Calculated properties

| Compound | Space group | Method | Strongest infrared line [cm-1] | Strongest infrared line's intensity [km/mol] | Total infrared intensity [km/mol] | Highest polar longitudinal frequency [cm-1] |
|---|---|---|---|---|---|---|
| AgSc(SeO4)2 | C2/m | r2SCAN | 786 | 2011 | 8041 | 964 |
| CsHoZnSe3 | Cmcm, #63 | r²SCAN+rVV10 and r²SCAN | 129 | 325 | 969 | 246 |